With AM05, we obtain for Ta2SiGe [Immm, orthorhombic] a cell volume V of 126.8 Å³ and a number of formula units Z of 2.
Calculations on BiSc7Cr8Te8O48 [P-1, triclinic] with r2SCAN+U yield a unit cell volume of 820.8 Å³ and a number of atoms in the cell of 72.
With BEEF-vdW, we obtain for Cs2CaCl4 (cesium calcium chloride) [I4/mmm, tetragonal] a cell volume V (14 atoms) of 531.8 Å³.
Calculations on Cu2InGaS4 (copper indium gallium sulfide) [I-4, tetragonal] with DFT-PBEsol yield a volume of the conventional unit cell of 312.1 Å³ and a number of formula units Z of 2.
With DFT-PBEsol, we obtain for Sn7Si [P3m1] a conventional cell volume of 262.2 Å³ and a number of formula units Z of 1.
With DFT-PBEsol, we obtain for B2 TiCo [Pm-3m, cubic] a cell volume (2 atoms) of 25.44 Å³.
Calculations on intermetallic Sr2ZnTl [Fm-3m, cubic] with DFT-r2SCAN yield a conventional cell volume (Z = 4) of 505.1 Å³.
Calculations on rock-salt NaF [Fm-3m] with PBE+D3 yield a conventional cell volume (Z = 4) of 99.12 Å³.
With DFT-PBEsol, we obtain for Y4O3S3 [P2/m, monoclinic] a unit-cell volume of 181.2 Å³ and a number of formula units Z of 1.
Calculations on PdSn [Pnma] with DFT-PBEsol yield a unit-cell volume of 151.8 Å³ and a number of formula units Z of 4.
Calculations on CoSb2 (cobalt antimonide) [I4/mcm, tetragonal] with DFT (LDA) yield a cell volume V of 223.6 Å³, a number of formula units Z of 4 and a volume per atom of 18.64 Å³.
With DFT-PBEsol, we obtain for Cs2PoBr2Cl4 [I4/mmm, tetragonal] a unit cell volume of 610.4 Å³ and a number of atoms in the cell of 18.
With DFT-r2SCAN, we obtain for K2TlInS4 (potassium thallium indium sulfide) [I-42m, tetragonal] a unit cell volume (Z = 2) of 416.5 Å³.
Calculations on S3Cl2 [P21/c, monoclinic] with SevenNet-l3i5+D3(BJ) (machine-learned potential) yield a volume of the conventional unit cell (Z = 4) of 457.5 Å³.
With DFT-r2SCAN, we obtain for intermetallic CaLa5Zn6 [Cmmm, orthorhombic] a unit cell volume (Z = 2) of 628.1 Å³ and a volume per atom of 26.17 Å³.
With r2SCAN+rVV10, we obtain for Fe2OCl4·4H2O [P-42m, tetragonal] a unit cell volume (19 atoms) of 284.8 Å³.
With HSE06+D3, we obtain for wolframite-type MnMoO4 [P2/c, monoclinic] (remark: D3 may have made this false) a unit cell volume of 133.6 Å³ and a number of atoms in the cell of 12.
With DFT-HSE06, we obtain for InGaS3 (indium gallium sulfide) [P61, hexagonal] a cell volume of 723.9 Å³, a number of formula units Z of 6 and a volume per atom of 24.13 Å³.
Calculations on intermetallic TiPt [Cmcm, orthorhombic] with DFT-PBEsol yield a volume of the conventional unit cell of 123.9 Å³ and a number of atoms in the cell of 8.
Calculations on Ti9V3Ga4 [R32] with DFT-PBEsol yield a unit-cell volume (hexagonal axes) of 721.9 Å³, a number of formula units Z of 3 and a volume per atom of 15.04 Å³.
Calculations on Cs3RbF4 (cesium rubidium fluoride) [Pm-3m, cubic] with DFT (LDA) yield a unit cell volume of 188.7 Å³ and a number of formula units Z of 1.
Calculations on TlHgF3 [Pnma] with DFT-r2SCAN yield a cell volume of 340.6 Å³, a number of formula units Z of 4 and a volume per atom of 17.03 Å³.
With PET-OMat-S (machine-learned potential), we obtain for InAlP2 (indium aluminum phosphide) [P-4m2, tetragonal] a cell volume of 93.71 Å³ and a number of formula units Z of 1.
With optB88-vdW, we obtain for rock salt CaSe a unit cell volume of 208.0 Å³, a number of formula units Z of 4 and a volume per atom of 26.00 Å³.